Crystal  Symmetry  System  Functional  QP gap Eg from r2SCAN-based G0W0 [eV]  Smallest same-spin direct gap from G0W0 on top of r²SCAN [eV]  CBM exchange splitting ΔEex (G₀W₀/r²SCAN) [eV]  Spin splitting ΔE_VBM (G₀W₀/r²SCAN) [eV]
CuV2O6  P-1  start: r²SCAN  G₀W₀@r2SCAN  2.60  2.85  1.04  0.22